First-principles data

Task: estimate the HSE06 result for the S$_\text{C}$-C$_\text{i}$ associate in 4H-silicon carbide (remark: S_C–C_i(+3) is lower with its parts further apart; the host may rearrange around S_C–C_i(+3)).
Answer: association energy (energy cost of separating the pair) for p-type limit, E$_F$ = E$_v$ -2.69 eV